{"compound": "AlInTe₄Zn", "space_group": "I-4, tetragonal", "method": "HSE", "conventional cell volume (Z = 2) [Å³]": 460.4, "volume per atom [Å³]": 32.88}
{"compound": "IK₂NaO", "space_group": "P4/mmm, tetragonal", "method": "HSE", "cell volume V (Z = 1) [Å³]": 136.6, "volume per atom [Å³]": 27.33}
{"compound": "Zr4CN3", "space_group": "R-3m", "method": "PET-OMAD-S (machine-learned potential)", "conventional cell volume (hexagonal axes) [Å³]": 288.6, "number of formula units Z": 3, "volume per atom [Å³]": 12.02}
{"compound": "rock-salt titanium carbide", "method": "r²SCAN", "volume of the unit cell (Z = 4) [Å³]": 81.04}
{"compound": "Hf4ZrTiN2", "space_group": "C2/m", "method": "GGA-PBEsol", "cell volume V [Å³]": 264.3, "number of atoms in the cell": 16, "volume per atom [Å³]": 16.52}
{"compound": "Pb₄S₃Se", "space_group": "R-3m, rhombohedral", "method": "GGA-PBE", "conventional cell volume (hexagonal axes) [Å³]": 667.6, "number of formula units Z": 3, "volume per atom [Å³]": 27.82}
{"compound": "AlNaS₄Sn", "space_group": "I-4, tetragonal", "method": "GGA-PBEsol", "unit cell volume [Å³]": 353.4, "number of formula units Z": 2}
{"compound": "Mg₃N₅PSi", "space_group": "Pna2₁, orthorhombic", "method": "r2SCAN+rVV10", "cell volume [Å³]": 427.6, "number of atoms in the cell": 40}